DFT results

We ran r2SCAN meta-GGA on ScPd2Si3 (C2/m) and found that its ε_2^inter(0.5 eV) is 60, its ε_2^inter(0.75 eV) is 33, its ε_2^inter(1 eV) is 27, its ε_2^inter(1.25 eV) is 20, its ε_2^inter(1.5 eV) is 16 and its ε_2^inter(2 eV) is 18.
We ran r2SCAN meta-GGA on RhSbO4 (Cmmm) and found that its ε_2^inter(0.5 eV) is 0.01, its ε_2^inter(0.75 eV) is 0.01, its ε_2^inter(1 eV) is 0.02, its ε_2^inter(1.25 eV) is 0.06, its ε_2^inter(1.5 eV) is 0.39 and its ε_2^inter(2 eV) is 1.2.
We ran r2SCAN meta-GGA on Fe2CoAuN (P4/mmm) and found that its ε_2^inter(3 eV) is 14 and its ε_2^inter(5 eV) is 12.
We ran r2SCAN meta-GGA on Pd5Zn2Sb (Fmm2) and found that its ε_2^inter(0.5 eV) is 129, its ε_2^inter(0.75 eV) is 76, its ε_2^inter(1 eV) is 36, its ε_2^inter(1.25 eV) is 28, its ε_2^inter(1.5 eV) is 23 and its ε_2^inter(2 eV) is 17.
When ZnMo₂Ti₃ (#65) is calculated with r2SCAN meta-GGA, the ε_2^inter(3 eV) is 19 and the ε_2^inter(5 eV) is 10.
We ran r2SCAN meta-GGA on Hf2Rh5Ir (Pbam) and found that its ε_2^inter(3 eV) is 25 and its ε_2^inter(5 eV) is 12.
When PtCu₂Se₄ (#74) is calculated with r2SCAN meta-GGA, the ε_2^inter(3 eV) is 8.5 and the ε_2^inter(5 eV) is 5.0.
We ran r2SCAN meta-GGA on Ni₄HoAs₂ (#136) and found that its ε_2^inter(3 eV) is 9.7 and its ε_2^inter(5 eV) is 8.7.
When BiMoTi₄ (#12) is calculated with r2SCAN meta-GGA, the ε_2^inter(0.5 eV) is 50, the ε_2^inter(0.75 eV) is 49, the ε_2^inter(1 eV) is 45, the ε_2^inter(1.25 eV) is 39, the ε_2^inter(1.5 eV) is 32 and the ε_2^inter(2 eV) is 25.
When Ru₇Zr₄Ge₆ (#229) is calculated with r2SCAN meta-GGA, the ε_2^inter(0.5 eV) is 26, the ε_2^inter(0.75 eV) is 52, the ε_2^inter(1 eV) is 29, the ε_2^inter(1.25 eV) is 20, the ε_2^inter(1.5 eV) is 20 and the ε_2^inter(2 eV) is 38.
We ran r2SCAN meta-GGA on AlPt₂La (#62) and found that its ε_2^inter(0.5 eV) is 55, its ε_2^inter(0.75 eV) is 43, its ε_2^inter(1 eV) is 33, its ε_2^inter(1.25 eV) is 24, its ε_2^inter(1.5 eV) is 24 and its ε_2^inter(2 eV) is 22.
When Sn₄Au₄Ba₃ (#71) is calculated with r2SCAN meta-GGA, the ε_2^inter(0.5 eV) is 45, the ε_2^inter(0.75 eV) is 45, the ε_2^inter(1 eV) is 31, the ε_2^inter(1.25 eV) is 25, the ε_2^inter(1.5 eV) is 21 and the ε_2^inter(2 eV) is 12.
We ran r2SCAN meta-GGA on SnRh₃ (#194) and found that its ε_2^inter(0.5 eV) is 66, its ε_2^inter(0.75 eV) is 47, its ε_2^inter(1 eV) is 53, its ε_2^inter(1.25 eV) is 48, its ε_2^inter(1.5 eV) is 43 and its ε_2^inter(2 eV) is 29.
When GaHgTi₄N₂ (#187) is calculated with r2SCAN meta-GGA, the ε_2^inter(0.5 eV) is 62, the ε_2^inter(0.75 eV) is 47, the ε_2^inter(1 eV) is 47, the ε_2^inter(1.25 eV) is 37, the ε_2^inter(1.5 eV) is 26 and the ε_2^inter(2 eV) is 20.
When Pt₂RhLa₄ (#12) is calculated with r2SCAN meta-GGA, the ε_2^inter(0.5 eV) is 46, the ε_2^inter(0.75 eV) is 32, the ε_2^inter(1 eV) is 26, the ε_2^inter(1.25 eV) is 24, the ε_2^inter(1.5 eV) is 21 and the ε_2^inter(2 eV) is 14.
When Ca4AlGe3 (Pmm2) is calculated with r2SCAN meta-GGA, the ε_2^inter(3 eV) is 13 and the ε_2^inter(5 eV) is 6.6.
When Ga₄Sc₂Sr (#71) is calculated with r2SCAN meta-GGA, the ε_2^inter(3 eV) is 12 and the ε_2^inter(5 eV) is 9.1.
We ran r2SCAN meta-GGA on Sr2Mg3Ag2 (C2/m) and found that its ε_2^inter(0.5 eV) is 83, its ε_2^inter(0.75 eV) is 61, its ε_2^inter(1 eV) is 31, its ε_2^inter(1.25 eV) is 18, its ε_2^inter(1.5 eV) is 13 and its ε_2^inter(2 eV) is 10.
When CuZrGe (#62) is calculated with r2SCAN meta-GGA, the ε_2^inter(0.5 eV) is 37, the ε_2^inter(0.75 eV) is 34, the ε_2^inter(1 eV) is 25, the ε_2^inter(1.25 eV) is 20, the ε_2^inter(1.5 eV) is 19 and the ε_2^inter(2 eV) is 20.
When Ca6Pd5Cu (Immm) is calculated with r2SCAN meta-GGA, the ε_2^inter(0.5 eV) is 20, the ε_2^inter(0.75 eV) is 38, the ε_2^inter(1 eV) is 61, the ε_2^inter(1.25 eV) is 43, the ε_2^inter(1.5 eV) is 20 and the ε_2^inter(2 eV) is 7.0.
When BaTi3Bi4 (Fmmm) is calculated with r²SCAN+rVV10, the ε_2^inter(3 eV) is 13 and the ε_2^inter(5 eV) is 9.9.
When SnNi₂Y (#225) is calculated with r2SCAN meta-GGA, the ε_2^inter(3 eV) is 9.0 and the ε_2^inter(5 eV) is 13.
When Fe₆CN (#148) is calculated with r2SCAN meta-GGA, the ε_2^inter(3 eV) is 16 and the ε_2^inter(5 eV) is 8.7.
When MgLaGeSi (#141) is calculated with r2SCAN meta-GGA, the ε_2^inter(3 eV) is 16 and the ε_2^inter(5 eV) is 8.4.
We ran r²SCAN+rVV10 on SnZn₂Ba₂As₄ (#12) and found that its ε_2^inter(3 eV) is 14 and its ε_2^inter(5 eV) is 9.0.
When SnCu₂Zr₂ (#127) is calculated with r2SCAN meta-GGA, the ε_2^inter(3 eV) is 13 and the ε_2^inter(5 eV) is 10.
When Bi₂Pt₇MgP₂ (#139) is calculated with r2SCAN meta-GGA, the ε_2^inter(3 eV) is 13 and the ε_2^inter(5 eV) is 6.1.
When Mg₃Sr₂Ba (#123) is calculated with r2SCAN meta-GGA, the ε_2^inter(0.5 eV) is 72, the ε_2^inter(0.75 eV) is 29, the ε_2^inter(1 eV) is 13, the ε_2^inter(1.25 eV) is 9.3, the ε_2^inter(1.5 eV) is 9.9 and the ε_2^inter(2 eV) is 13.
We ran r2SCAN meta-GGA on Y₂LaGe₄ (#71) and found that its ε_2^inter(3 eV) is 15 and its ε_2^inter(5 eV) is 9.0.
When Pd8PtAl2 (C2/m) is calculated with r2SCAN meta-GGA, the ε_2^inter(0.5 eV) is 95, the ε_2^inter(0.75 eV) is 71, the ε_2^inter(1 eV) is 53, the ε_2^inter(1.25 eV) is 45, the ε_2^inter(1.5 eV) is 35 and the ε_2^inter(2 eV) is 22.
We ran r2SCAN meta-GGA on Ag₂OsSc₈ (#12) and found that its ε_2^inter(0.5 eV) is 47, its ε_2^inter(0.75 eV) is 45, its ε_2^inter(1 eV) is 33, its ε_2^inter(1.25 eV) is 25, its ε_2^inter(1.5 eV) is 21 and its ε_2^inter(2 eV) is 16.
We ran r2SCAN meta-GGA on RhScGe (#62) and found that its ε_2^inter(0.5 eV) is 39, its ε_2^inter(0.75 eV) is 33, its ε_2^inter(1 eV) is 27, its ε_2^inter(1.25 eV) is 27, its ε_2^inter(1.5 eV) is 19 and its ε_2^inter(2 eV) is 17.